{"formula": "InCu2Sc", "sg": "Fm-3m", "case": "keeping the TiCu2In lattice", "xc": "LDA (VWN)", "density of states within about 0.2 eV of the Fermi energy [states/eV per atom]": 0.343, "mean carrier speed at the Fermi energy [10⁵ m/s]": 6.058}
{"formula": "lithium", "case": "(0001) thin film, ca. 10 Å thick", "xc": "DFT (PBE)", "density of states within about 0.2 eV of the Fermi energy [states/eV per atom]": 0.496}
{"formula": "Cr3Si-type Nb3Sb", "case": "under uniaxial strain of -3.6% in the [001] direction", "xc": "vdW-DF2", "remark": "doubtful", "density of states within about 0.2 eV of the Fermi energy [states/eV per atom]": 0.470}
{"formula": "Y2C", "sg": "R-3m", "case": "+4.5% biaxial strain in the (0001) plane, other dimensions held", "xc": "DFT (PBEsol)", "density of states within about 0.2 eV of the Fermi energy [states/eV per atom]": 1.067, "mean carrier speed at the Fermi energy [10⁵ m/s]": 1.921, "direction-averaged Drude plasma frequency [eV]": 2.199, "in-plane Drude plasma frequency [eV]": 2.509, "ω_p ∥ c [eV]": 1.384, "direction-averaged ρλ [10⁻¹⁶ Ω m²]": 18.92}
{"formula": "WTiS3Se", "sg": "P3m1", "case": "biaxially strained by -0.75% in the (0001) plane", "xc": "DFT (PBE)", "density of states within about 0.2 eV of the Fermi energy [states/eV per atom]": 0.247}
{"formula": "ScNi2Si2", "sg": "I4/mmm", "xc": "LAK", "density of states within about 0.2 eV of the Fermi energy [states/eV per atom]": 0.685}
{"formula": "cadmium selenide", "sg": "P63/mmc", "xc": "PBE+D3", "density of states within about 0.2 eV of the Fermi energy [states/eV per atom]": 0.022, "energy relative to zinc blende [meV per atom]": 131.5}
{"formula": "MoTi", "sg": "Pm-3m", "xc": "DFT-LDA", "density of states within about 0.2 eV of the Fermi energy [states/eV per atom]": 1.603, "mean carrier speed at the Fermi energy [10⁵ m/s]": 4.440}
{"formula": "L10 CdPd", "xc": "DFT (PBEsol)", "density of states within about 0.2 eV of the Fermi energy [states/eV per atom]": 0.245, "mean carrier speed at the Fermi energy [10⁵ m/s]": 10.59, "Hill shear modulus [GPa]": 45.93, "E_VRH [GPa]": 124.1, "stiffness matrix element C11 [GPa]": 189.3, "stiffness matrix element C12 [GPa]": 94.07}
{"formula": "AlNb2C MAX phase", "xc": "DFT (r2SCAN)", "density of states within about 0.2 eV of the Fermi energy [states/eV per atom]": 0.370}
{"formula": "L10 titanium aluminide", "case": "under uniaxial strain of +2% in the [110] direction", "xc": "RPBE", "density of states within about 0.2 eV of the Fermi energy [states/eV per atom]": 0.928, "mean carrier speed at the Fermi energy [10⁵ m/s]": 3.630, "direction-averaged Drude plasma frequency [eV]": 4.734, "direction-averaged ρλ [10⁻¹⁶ Ω m²]": 9.044, "strain energy per atom [meV per atom]": 2.480, "σ_uniaxial (tensile > 0) [GPa]": 2.471}
{"formula": "AlB2-type scandium diboride", "case": "under +1.5% shear between [11-20] and [0001]", "xc": "DFT (r2SCAN)", "density of states within about 0.2 eV of the Fermi energy [states/eV per atom]": 0.281, "mean carrier speed at the Fermi energy [10⁵ m/s]": 6.305, "direction-averaged Drude plasma frequency [eV]": 5.579, "direction-averaged ρλ [10⁻¹⁶ Ω m²]": 10.60, "strain energy per atom [meV per atom]": 1.333, "tangential stress [GPa]": 2.839}